Computed values

Task: estimate the r²SCAN result for BaGe₃Rh (#107).
Answer: maximum phonon frequency 218 cm-1, DOS-weighted average phonon frequency ωav 134 cm-1, Debye temperature θD from the average phonon frequency 256 K, largest phonon band gap 0 cm-1, ZPE 24.8 meV/atom and cv at 298 K 0.262 J g⁻¹ K⁻¹